Q: What does optB88-vdW give for tetragonal K2NaLiTe2 (P-4m2, No. 115)?
A: The unit cell volume is 193.6 Å³, the number of atoms in the cell is 6 and the volume per atom is 32.27 Å³.

Task: estimate the DFT (PBE) result for Sr2HfPbO6 (I4/m).
Answer: unit cell volume 291.1 Å³ and number of atoms in the cell 20

Q: What does SCAN give for cubic PdAuSn (F-43m, No. 216)?
A: The unit cell volume (12 atoms) is 245.0 Å³.

Task: estimate the r2SCAN+D4 result for Ba3GeS5 (Pnma).
Answer: unit cell volume (36 atoms) 994.7 Å³

Q: What does r2SCAN meta-GGA give for monoclinic Sr4MgZn3Ge4 (C2/c, No. 15)?
A: The unit cell volume (48 atoms) is 1208 Å³ and the volume per atom is 25.16 Å³.

Task: estimate the DFT (PBEsol) result for tetragonal YScZnAg (P4mm, No. 99).
Answer: unit cell volume (4 atoms) 81.78 Å³

Q: What does r2SCAN meta-GGA give for vacancy-ordered double perovskite cesium zirconium bromide?
A: The unit cell volume is 1329 Å³ and the number of formula units Z is 4.

Task: estimate the HSEsol result for trigonal CaCd2AsP (P3m1, No. 156).
Answer: unit cell volume 113.1 Å³ and number of atoms in the cell 5